Calculated properties

HSE06 hybrid DFT run on Ra2Ba2O(O2)3 in P4/nmm finished: total spin moment per formula unit = 0.00 μB
r2SCAN meta-GGA run on LaF3 (lanthanum fluoride) in Pmmn, No. 59 finished: total spin moment = 0.00 μB per formula unit
r2SCAN+rVV10 run on Sn5SiO4(PO4)2 in Cc finished: magnetic moment = 0.00 μB per formula unit
r2SCAN+D3(BJ) run on VPt2S4Te2 in C2/m (remark: another spin order may be lower) finished: total spin moment = 1.42 μB/formula unit